DFT results

Compound; Symmetry; Functional; Result
TiNbRu2Al4; P-4m2; GGA-PBE; "cell volume (8 atoms) 120.3 Å³; volume per atom 15.03 Å³"
γ-CuTi; P4/nmm, No. 129; rev-vdW-DF2; "cell volume 57.06 Å³; number of formula units Z 2"
AsHgSbSi; I212121, No. 24; PET-MAD-S 1.6 (machine-learned potential); "cell volume 434.9 Å³; number of atoms in the cell 16"
Al6F27RbSi2; P-6m2, No. 187; r²SCAN; "cell volume 553.0 Å³; number of formula units Z 1; volume per atom 15.36 Å³"